First-principles data

Formula, Symmetry, Case, Functional, Remark, Result
orthorhombic Ca4Ga3Ge, Pmm2, -, DFT-r2SCAN, -, elastic stiffness C44 25.9 GPa; elastic stiffness C55 33.7 GPa; elastic stiffness C66 39.6 GPa
tetragonal Al4Au8Y, I4/mmm, -, DFT-r2SCAN, -, ΔE_f -0.5 eV per atom
trigonal Cr2CsO8Y, P-3m1, -, DFT-r2SCAN, -, chromium electric field gradient (V_zz) -0.41 ×10²¹ V/m²; EFG asymmetry (Cr) 0.00; magnitude of the Cr quadrupole coupling constant 1.49 MHz; highest Cr NQR frequency 0.747 MHz
I-43m Ca4Al6O13(100) contacted by I-4 Ni3P(110), -, -, r2SCAN+rVV10 with HSE06 band edges, this method failed a lab check: a barrier's change between two metals on one substrate, Schottky barrier Φ_n 1.93 eV; Schottky barrier Φ_p 3.67 eV
PbTb5Te5, C2/m, -, r2SCAN+rVV10, 4f moments left out, net magnetization 0.0 Bohr magnetons per atom
monoclinic Ge2NSr2Tc2, C2/m, -, DFT-r2SCAN, -, ΔE_f -0.6 eV per atom
Y2Au6In, C2/m, -, DFT-r2SCAN, -, plasma frequency 4.10 eV; Fermi velocity v_F (rms) 6.12 ×10⁵ m/s; electrical resistivity times electron MFP 19.6 ×10⁻¹⁶ Ω m²; minimum plasma frequency 3.22 eV; largest intraband plasma frequency 4.92 eV; resistivity–mean free path product along the best axis 13.9 ×10⁻¹⁶ Ω m²
BiScO3, R3c, -, DFT-r2SCAN, -, phonon cutoff frequency 668 1/cm; mean phonon frequency 302 1/cm; Debye characteristic temperature from the first moment of the phonon spectrum 579 K; largest phonon DOS gap 71 1/cm; vibrational zero-point energy 56.1 meV per atom; specific heat at constant volume at 298 K 0.338 J/(g K)
SnSb2F8, C2/m, -, r2SCAN+rVV10, -, per-atom electron population of the occupied Sb(5p) states 1.1; centroid of the occupied Sb 5p PDOS (E_VBM = 0) -4.12 eV; per-atom electron population of the occupied F(2p) states 5.6; centroid of the occupied F 2p PDOS (E_VBM = 0) -3.69 eV
orthorhombic InO5PZn, Pnnm, -, DFT-HSE06, -, theoretical band-gap energy 4.0 eV
cubic O3Re, -, -, DFT-r2SCAN, -, rhenium 5d density of states at the Fermi energy per eV per rhenium atom 0.52; oxygen 2p density of states at the Fermi energy per eV per oxygen atom 0.10
HfRhP, Pnma, -, DFT-r2SCAN, -, average volume per atom 15 A^3/atom
tetragonal Al5HfPd4, P4/mmm, -, DFT-r2SCAN, -, mean Hf Bader volume 17.9 Å³; mean Pd Bader volume 22.0 Å³; mean Al Bader volume 8.9 Å³
monoclinic Mg2O7V2, C2/c, -, DFT-r2SCAN, -, "m*_h,b 5.0 m_e; hole mass 18° off the bc-plane normal 10 m_e; hole eff. mass (18° from c) 12 m_e"
B3 MgTe, -, +6.75% shear deformation between [001] and [110], DFT-r2SCAN, -, "min. optical phonon freq. at Γ (imag. as negative) 234.9 1/cm; orientationally averaged electronic relative permittivity ε_r,∞ 4.983; direction-averaged n(0) 2.232"
monoclinic CrNa3Se6V2, C2/m, -, DFT-r2SCAN, -, chromium electric field gradient (V_zz) 0.85 ×10²¹ V/m²; EFG asymmetry (Cr) 0.50; magnitude of the Cr quadrupole coupling constant 3.08 MHz; highest Cr NQR frequency 1.61 MHz; vanadium electric field gradient (V_zz) -5.54 ×10²¹ V/m²; EFG asymmetry (V) 0.90
P-62m SrAs(10-10)/P3121 Te(10-10) interface, -, -, r2SCAN+rVV10 with HSE06 band edges, -, valence band offset of the film with respect to the substrate -0.462 eV; conduction band offset of the film with respect to the substrate -0.302 eV
P63/mmc Cr2AlC(0001) on P-3m1 NiTe2(0001), -, -, r2SCAN+rVV10, -, ideal work of separation 2.63 J/m^2; minimum interfacial distance 2.52 angstrom; Φ(film) − Φ(substrate) 0.04 eV
R-3m Bi(01-15) on C2/c MgGeO3(110), -, -, r2SCAN+rVV10, -, minimum interfacial distance 2.91 angstrom; dipole potential step across the interface -0.426 eV
orthorhombic BaO5Si2, Pnma, temperature: 300, "Boltzmann equation in PET-MAD, on a structure that the potential relaxed and DFT didn't", -, "off-diagonal share of the lattice thermal conductivity at 300 K in an MLIP-based BTE calculation 13.87 %; fraction of the scattering of heat-carrying phonons arising from four-phonon (4ph) processes at 300 K in a Boltzmann transport calculation with a machine learning interatomic potential (MLIP) 12.3 %; phonon mean-free-path at a normalised accumulated thermal conductivity of 0.5 at 300 K (Peierls–Boltzmann equation, ML interatomic potential) 4.1 nm; aa component of the lattice thermal conductivity tensor at 300 K (phonon Boltzmann equation, ML interatomic potential) 1.66 W m-1 K-1; lattice thermal conductivity κ_b at 300 K from BTE calculations with an ML potential 2.73 W m-1 K-1; lattice contribution to the c-axis thermal conductivity at 300 K from Boltzmann transport theory with a machine learning potential (MLP) 2.79 W m-1 K-1"
monoclinic C7H5Br2O2Re, P21/m, -, DFT-HSE06, -, theoretical band-gap energy 2.6 eV
monoclinic GeHfTe4, Pm, -, DFT-HSE06, -, theoretical smallest direct gap 0.92 eV
monoclinic BeSe3Zn2, Cc, -, r2SCAN+rVV10, -, net magnetization 0.0 Bohr magnetons per atom
orthorhombic CuLaPd2, Pnma, -, DFT-r2SCAN, -, real dielectric function ε_1(633 nm) 3.9; dielectric loss factor ε″ at 633 nm wavelength 19